Simulation summary

Task: estimate the DFT-r2SCAN result for ordered ScTe0.5S0.5 (P6_3/mmc) ((0001) in-plane biaxial strain of -2.4%).
Answer: ρ(300 K) 26.8 μΩ-cm